PBEsol+DMFT gives hexagonal TaWMo₂Co₁₂ (P6̄m2) ((0001)-plane biaxial strain: -2%) an electronic heat capacity coefficient γ of 74.62 mJ/(mol K²).

PBEsol+DMFT gives orthorhombic RuRhCo (Pmm2) an electronic heat capacity coefficient γ of 18.177 mJ/(mol K²).

PBEsol+DMFT predicts that Zr4FeCo (I422) has an electronic heat capacity coefficient γ of 16.218 mJ/(mol K²).

PBEsol+DMFT gives tetragonal Cu₂CrSe₄ (P4̄2m) an electronic heat capacity coefficient γ of 1.484 mJ/(mol K²).